DFT results

Crystal & Symmetry & Theory & Result \\
\hline
gadolinium monosilicide & Pnma & DFT (r2SCAN) & unit-cell volume 178.4 Å³; number of formula units Z 4; volume per atom 22.30 Å³ \\
NaLiCl$_{2}$ & P4/mmm & rev-vdW-DF2 & volume of the unit cell 80.01 Å³; number of formula units Z 1 \\